Calculated properties

Formula  Symmetry  Functional  Remark  Result
In4As2PSb  I-4, No. 82  PBE+D3(BJ)  -  unit cell volume 473.1 Å³; number of formula units Z 2
KAgH2O2  Pm  PBEsol  -  unit cell volume (6 atoms) 78.16 Å³
B2 lead telluride  -  MACE-MPA-0 (machine-learned potential)  -  unit cell volume 63.99 Å³; number of atoms in the cell 2
K2SeI4  I4/mmm  r2SCAN+SOC  -  unit cell volume 611.7 Å³; number of atoms in the cell 14
Li2PtH4  I4/mmm, No. 139  MACE-MPA-0 (machine-learned potential)  -  unit cell volume 139.4 Å³; number of atoms in the cell 14; volume per atom 9.960 Å³
TbAcFe2O6  Pmc21, No. 26  r2SCAN+U  -  unit cell volume 242.4 Å³; number of formula units Z 2; volume per atom 12.12 Å³
Nb3Ag  P4/nmm, No. 129  r2SCAN  -  unit cell volume (8 atoms) 142.8 Å³
HfSb  P213, No. 198  LDA  -  unit cell volume (Z = 4) 168.6 Å³
hexagonal diamond (carbon)  -  SCC-DFTB (tight binding)  -  unit cell volume (4 atoms) 22.57 Å³; volume per atom 5.643 Å³
nickel monoaluminide (NiAl)  Pmmn, No. 59  PET-MAD-S 1.6 (machine-learned potential)  -  unit cell volume 48.72 Å³; number of atoms in the cell 4
zinc aluminate spinel  -  r2SCAN+U  -  unit cell volume (56 atoms) 527.5 Å³
Tl2MnSnTe4  I-42m, No. 121  GAM  -  unit cell volume (16 atoms) 611.2 Å³
SnSSe  P63mc, No. 186  MACE-MPA-0+D3(BJ) (machine-learned potential)  -  unit cell volume (6 atoms) 144.2 Å³
BaNi2SiO6  P-6c2, No. 188  r2SCAN+U  -  unit cell volume (20 atoms) 250.0 Å³
Sc2Al3Ge2  C2/m, No. 12  PBEsol  -  unit cell volume 242.9 Å³; number of atoms in the cell 14
TiCr2Ga5  I4/mmm, No. 139  PBEsol  not the ground state  unit cell volume 225.8 Å³; number of atoms in the cell 16